Within r²SCAN, LiSCN (space group Pnma) is found to have a Vzz(N) of -3.48 ×10²¹ V/m², an electric field gradient asymmetry η at the nitrogen nucleus of 0.07, a magnitude of e²qQ/h at the N site of 1.72 MHz, a highest ν_NQR(N) of 1.32 MHz, a Vzz(S) of 21.3 ×10²¹ V/m² and an electric field gradient asymmetry η at the sulfur nucleus of 0.06. Within r²SCAN, VAu3Al (space group P-1) is found to have a Vzz(V) of -1.07 ×10²¹ V/m², a magnitude of e²qQ/h at the V site of 1.35 MHz, a highest ν_NQR(V) of 0.288 MHz, a Vzz(Al) of 0.26 ×10²¹ V/m² and an electric field gradient asymmetry η at the aluminum nucleus of 0.30. Within r²SCAN, Au4Sb3Sn (space group Imm2) is found to have a Vzz(Sn) of 4.97 ×10²¹ V/m² and an electric field gradient asymmetry η at the tin nucleus of 0.11. Within r²SCAN, Ga4RhZr (space group Cmcm) is found to have a Vzz(Zr) of 5.96 ×10²¹ V/m², an electric field gradient asymmetry η at the zirconium nucleus of 0.75, a magnitude of e²qQ/h at the Zr site of 25.3 MHz, a highest ν_NQR(Zr) of 6.99 MHz, a Vzz(Rh) of 4.84 ×10²¹ V/m² and an electric field gradient asymmetry η at the rhodium nucleus of 0.29.